| Compound | Symmetry | System | Functional | Remark | Formation energy with the Fermi level at midgap [eV] |
|---|---|---|---|---|---|
| Mg2CdZn2Te5 | I-4m2 | substitutional Al impurity at the Mg site (Al_Mg), optimal growth conditions for forming the defect | r2SCAN+rVV10 with HSE06 band edges | further charges may be stable | 0.11 |
| Rb2S2 | P-62m | Br on S's site, site 4h at 1/3 2/3 0.18, in the growth that favours it most | r2SCAN+rVV10 with HSE06 band edges | - | 0.68 |
| TiAs2O7 | C2/c | Ti antisite on the As site (Ti_As), optimal growth conditions for forming the defect | r2SCAN with HSE06 band edges | - | 1.49 |
| Rb4Th2(P2Se6)3 | P-1 | substitutional I impurity at the Se site (I_Se), 2i site at (0.27, 0.03, 0.98), under the growth conditions most favorable for the defect | r2SCAN+rVV10 with HSE06 band edges | further charges may be stable | 1.31 |
| KDyS2 | R-3m | substitutional Zr impurity at the Dy site (Zr_Dy), optimal growth conditions for forming the defect | r2SCAN+rVV10 with HSE06 band edges | further charges may be stable | -0.61 |
| chalcopyrite BeGeP2 | - | Ge antisite on the Be site (Ge_Be), optimal growth conditions for forming the defect | r2SCAN with HSE06 band edges | further charges may be stable | 0.76 |
| Au2O3 | Fdd2 | H interstitial (H_i), host decomposition products as atomic reservoirs | r2SCAN with HSE06 band edges | further charges may be stable | 0.46 |
| Cu2BeSnSe4 | I-4 | Cu monovacancy (V_Cu), Wyckoff 2a (0, 0, 0), at the chemical potential limit that most favors the defect | r2SCAN with HSE06 band edges | - | 0.21 |
| Pb2B2O5 | P1 | B monovacancy (V_B), Wyckoff 1a (0.49, 0.86, 0.39), at the chemical potential limit that most favors the defect | r2SCAN with HSE06 band edges | further charges may be stable | 2.43 |
| MgNb2O6 | Pbcn | Pm on Mg's site, in the growth that favours it most | r2SCAN with HSE06 band edges | further charges may be stable | -0.11 |
| hexagonal ZnSe | - | substitutional In impurity at the Zn site (In_Zn), optimal growth conditions for forming the defect | r2SCAN with HSE06 band edges | further charges may be stable | 0.16 |
| Rb2CuTaSe4 | Fddd | Ta antisite on the Cu site (Ta_Cu), optimal growth conditions for forming the defect | r2SCAN+rVV10 with HSE06 band edges | further charges may be stable | 1.90 |
| orthorhombic Zr3N4 | - | native N interstitial (N_i), host decomposition products as atomic reservoirs | r2SCAN with HSE06 band edges | further charges may be stable | 3.59 |
| NaCl-type LiH | - | H monovacancy (V_H), optimal growth conditions for forming the defect | r2SCAN with HSE06 band edges | - | -0.22 |
| Ca6Sb2AsP | P21/c | O on P's site, in the growth that favours it most | r2SCAN+rVV10 with HSE06 band edges | further charges may be stable | 1.52 |
| high-temperature clinoenstatite (MgSiO3) | C2/c | H interstitial (H_i), optimal growth conditions for forming the defect | r2SCAN with HSE06 band edges | - | 1.30 |
| Mg3HgS4 | P-43m | Mg antisite on the Hg site (Mg_Hg), optimal growth conditions for forming the defect | r2SCAN with HSE06 band edges | - | -0.04 |
| PtS | P42/m | native Pt interstitial (Pt_i), optimal growth conditions for forming the defect | r2SCAN with HSE06 band edges | further charges may be stable | 2.77 |
| SrZn2As2 | P-3m1 | interstitial Zn, in the growth that favours it most | r2SCAN with HSE06 band edges | - | 2.19 |
| Al2HfO5 | Cmcm | O vacancy, site 8f at 0 0.31 0.56, in the growth that favours it most | r2SCAN with HSE06 band edges | further charges may be stable | -1.59 |
| α-Mg2C3 | - | substitutional P impurity at the C site (P_C), at (0.21, 0.88, 0), Wyckoff 4g, synthesis conditions most conducive to this defect | r2SCAN with HSE06 band edges | further charges may be stable | 2.61 |
| SrSc2O4 | Pnma | Sc on Sr's site, in the growth that favours it most | r2SCAN with HSE06 band edges | further charges may be stable | -0.38 |
| Ca2GeSiN4 | I-4 | Ca monovacancy (V_Ca), Wyckoff position 2c at (0, 0.5, 0.25), chemical potentials set by the host's decomposition phases | r2SCAN with HSE06 band edges | - | 0.66 |
| ferroelectric LiNbO3 | R3c | Ga on Li's site, in the growth that favours it most | r2SCAN with HSE06 band edges | further charges may be stable | -2.45 |
| orpiment (As2S3) | P21/c | As on S's site, site 4e at 0.06 0.71 0.12, in the growth that favours it most | r2SCAN+rVV10 with HSE06 band edges | further charges may be stable | 1.19 |
| In2S3 | R-3c | substitutional P impurity at the S site (P_S), optimal growth conditions for forming the defect | r2SCAN with HSE06 band edges | further charges may be stable | 0.11 |
| ZrCuSiAs-type LaZnAsO | P4/nmm | substitutional Li impurity at the Zn site (Li_Zn), optimal growth conditions for forming the defect | r2SCAN with HSE06 band edges | - | -0.65 |
| Mg2GaSbN4 | Pmn21 | H interstitial (H_i), optimal growth conditions for forming the defect | r2SCAN with HSE06 band edges | - | 0.56 |
| α-Si3N4 | - | Mg interstitial (Mg_i), optimal growth conditions for forming the defect | r2SCAN with HSE06 band edges | further charges may be stable | 2.42 |
| ZrRhSb | F-43m | Te on Sb's site, in the growth that favours it most | r2SCAN with HSE06 band edges | further charges may be stable | -0.17 |
| Mg4HgS5 | R3m | Hg on Mg's site, site 3a at 0 0 0.4, in the growth that favours it most | r2SCAN with HSE06 band edges | - | 0.03 |
| InAlO3 | P63/mmc | Al monovacancy (V_Al), optimal growth conditions for forming the defect | r2SCAN with HSE06 band edges | further charges may be stable | 4.87 |